Computed values

Within DFT (r2SCAN), monoclinic Pa5S6 (C2/m, #12) is found to have a closest Pa–S contact distance of 2.72 Å.

Within DFT (r2SCAN), cubic Sr7CaTi8O24 (Pm-3m, #221) is found to have a Ti 3d electron count per atom (filled states) of 2.0, a centre of gravity of the occupied Ti 3d states with respect to the top of the valence band of -3.44 eV, an O 2p electron count per atom (filled states) of 5.1 and a centre of gravity of the occupied O 2p states with respect to the top of the valence band of -2.33 eV.

A S_i center in cubic ordered ZnSe0.25S0.75 (P-43m, #215) was studied in hybrid DFT (HSE06), where its (2+/+) thermodynamic transition level above the valence band edge equals 0.13 eV, its (2+/+) thermodynamic transition level below the conduction band edge equals 2.92 eV, its (+/0) thermodynamic transition level above the valence band edge equals 0.43 eV, its donor ionization energy (+/0) equals 2.63 eV, its (0/2−) thermodynamic transition level above the valence band edge equals 2.90 eV and its (0/2−) thermodynamic transition level below the conduction band edge equals 0.16 eV.

Within r²SCAN+rVV10, triclinic NaTlHg2Cl8 (P-1, #2) is found to have a formation energy from the elements of -1.07 eV/atom.

monoclinic FrFe2Cl8 (C2/m, #12) was studied in r²SCAN+U+rVV10, where its modulus of the Fe atomic spin moment with SO coupling equals 3.79 Bohr magnetons.

tetragonal Y2CuAu3Ge4 (P-4m2, #115) was studied in DFT (r2SCAN), where its Y 4d electron count per atom (filled states) equals 2.1, its band center ε_4d − E_F of occupied Y states equals -2.82 eV, its Cu 3d electron count per atom (filled states) equals 9.7, its band center ε_3d − E_F of occupied Cu states equals -3.23 eV, its Au 5d electron count per atom (filled states) equals 9.5 and its band center ε_5d − E_F of occupied Au states equals -5.70 eV.

tetragonal inverse spinel Zn2GeO4 (wavelength: 266, thickness: 1200, diameter: 40, bias: 3, gap: HSE06, bands: semilocal) was studied in AMSET (on r²SCAN's bands), where its μ_e in the photodiode equals 258.8 cm2/V·s and its mobility μ_p of holes in the photodiode material equals 14.6 cm2/V·s.

The (100) surface of Cs2TiBr5I (I4mm) (7.7 Å film) was studied in DFT (r2SCAN), where its E_vac − E_CBM equals 4.72 eV.

Within r²SCAN+rVV10, monoclinic Na2PbBiCl8 (P2/m, #10) is found to have a net magnetic moment μ of 0.00 μ_B/atom.

monoclinic La2Fe2Si2N (C2/m, #12) was studied in DFT (r2SCAN), where its net magnetic moment μ equals 0.00 μ_B/atom.

Within DFT (r2SCAN), orthorhombic Ca3Cu4Si4 (Immm, #71) is found to have a ratio of absorption cross-section to particle volume for a small sphere suspended in water at wavelengths of 400 to 700 nm of 15 μm²/μm³ and a ratio of absorption cross-section to particle volume for a small sphere suspended in water at wavelengths of 700 to 1350 nm of 11 μm²/μm³.

Within DFT (r2SCAN), Sr2Pd6InGe (C2/m) is found to have a reflectance at a wavelength of 450 nm of 55 %, a reflectance at a wavelength of 550 nm of 51 %, a reflectance at a wavelength of 633 nm of 50 % and a reflectance at a wavelength of 650 nm of 49 %.

Within r²SCAN+rVV10, cubic Fr2RbCmCl6 (Fm-3m, #225) is found to have a mean atomic volume of 37.6 Å3/atom.

Within DFT (r2SCAN), monoclinic Nb2Cr4Zn3C3 (C2/c, #15) is found to have a C 2p electron count per atom (filled states) of 3.3 and a band center ε_2p − E_F of occupied C states of -4.84 eV.

monoclinic YHf5N6 (C2/m, #12) was studied in DFT (r2SCAN), where its Im ε_inter at ħω = 0.5 eV equals 38, its Im ε_inter at ħω = 0.75 eV equals 9.9, its Im ε_inter at ħω = 1 eV equals 4.1, its Im ε_inter at ħω = 1.25 eV equals 2.2, its Im ε_inter at ħω = 1.5 eV equals 1.3 and its Im ε_inter at ħω = 2 eV equals 0.66.

Within DFT (r2SCAN), the (100) surface of L10 NiCu (P4/mmm) (ending in half a plane of Ni over Cu) is found to have a local magnetic moment of the topmost Ni atoms of 0.78 Bohr magnetons.